DFT results

Q: What does r²SCAN give for Li4Nd3Ge4 [Immm, #71]?
A: The unscreened plasma energy of free electrons is 2.72 eV, the least unscreened plasma energy over polarisations is 2.20 eV, the lowest plasmon is 14.12 eV, the sunlight absorbed by an opaque piece is 54 %, the daylight through a 10 nm film is 29 % and the width of hyperbolic range is 0.00 eV.